First-principles data

Within r2SCAN, orthorhombic Yb3LuNiCu3Sn4 in #26 is found to have a volume of 20.7 Å³/atom.
trigonal TiPtS3Te in #156 was studied in r²SCAN+D3(BJ), where its formation energy equals -0.93 eV/atom.
Within HSE06, the Va(Te) defect in monoclinic Ge(TeO3)2 in #14 is found to have a transition level above valence band (+1/0) of 2.12 eV, a transition level below conduction band (+1/0) of 3.25 eV, a transition level above valence band (0/-1) of 2.36 eV and a transition level below conduction band (0/-1) of 3.02 eV.
Hf5Ge4 in Pnma (at 300 K) was studied in r2SCAN (remark: metallic, and in good metals electrons carry most of the heat; the lattice part leaves out scattering by electrons, so may be too high), where its lattice thermal conductivity equals 3.5 W/(m K), its isotopically pure lattice thermal conductivity equals 3.5 W/(m K), its lattice thermal conductivity in 100 nm grains equals 2.2 W/(m K), its lattice thermal diffusivity equals 1.6 mm²/s, its isochoric heat capacity equals 2.12 MJ/(m³ K) and its heat capacity weighted anharmonic linewidth percent of frequency equals 0.79.
Within r²SCAN+U, orthorhombic ZnMo2O4 in #57 is found to have an energy above competing phases of 77 meV/atom.
SrTiO3(110) on top of AlAs(110) was studied in r²SCAN+rVV10 with HSE06 band edges, where its valence offset (film less substrate) equals -3.18 eV and its conduction offset (film less substrate) equals -1.83 eV.
Within r²SCAN+rVV10, orthorhombic RbAgUSe3 in #63 is found to have a field gradient Vzz (Rb) of 1.53 ×10²¹ V/m², a field gradient's asymmetry (Rb) of 0.01, a quadrupole coupling size (Rb) of 4.95 MHz, a highest NQR line (Rb) of 2.47 MHz, a field gradient Vzz (Ag) of -3.35 ×10²¹ V/m² and a field gradient's asymmetry (Ag) of 0.19.
rhombohedral Sc2Te3 in #166 was studied in HSE06, where its calculated least direct gap equals 1.91 eV, its calculated band gap with spin-orbit coupling equals 0.77 eV and its calculated least direct gap with spin-orbit coupling equals 1.57 eV.